DFT results

Crystal	Symmetry	Case	Method	Remark	Result
MgTa2O6	Pbcn	Ce on Mg's site	r2SCAN with HSE06 band edges	-	E$_{ZPL}$ (hole capture, initial charge +1) 3.39 eV; reorganization energy for hole capture by the q = +1 defect 0.99 eV; ⟨ħω⟩ (h⁺ capture, initial q = +1) 84 meV; S (Huang–Rhys, lower bound) for h⁺ capture at q = +1 11.8; classical barrier ΔE$_{b}$ for non-radiative hole capture in the +1 charge state 1.45 eV; PL band maximum ħω_max for radiative capture of a VBM hole in charge state +1 2.40 eV
MoP$_{2}$	C2/m	-	r²SCAN	-	smallest phosphorus–phosphorus separation d$_{min}$ 2.20 Å; minimum molybdenum–phosphorus bond distance d$_{min}$ 2.47 Å
WTeS/WSe$_{2}$ bilayer	-	-	r2SCAN+rVV10 with HSE06 band edges	-	electron barrier from WSe$_{2}$ into WTeS -0.839 eV
zinc-blende Si$_{0.5}$Ge$_{0.5}$	F-43m	Ga$_\text{Si}$–F$_\text{i}$ complex, ordered arrangement of the alloy atoms	HSE	Ga_Si–F_i can rearrange into a lower defect	total magnetization for charge state q = -2 0 μB